AgBTeSe (I212121)
functional: r²SCAN
remark: doubtful: the cell and its end members may not have kept one structure
AgBSe$_{2}$–AgBTe$_{2}$ mixing energy (I$\bar{4}$2d endmembers as reference): 7.320 meV atom⁻¹